DFT results

Q: What does r2SCAN+U give for Ba4Mn3TiO12 (R-3m) (at 600 K)?
A: The κL along a in a single 100 nm grain is 2.2 W/mK, the single-grain lattice thermal conductivity κl (b axis, 100 nm grain) is 2.2 W/mK and the intragranular κ_lat along the c axis (grain size 100 nm) is 2.9 W/mK.

Q: What does PBEsol+DMFT at 600 K with a fixed double counting give for CuNiSrLi2N2 (Amm2)?
A: The magnetic-ion character at the poorer band edge in DMFT, set to 0 if gapless or if a wide band determines the gap is 0.00 %.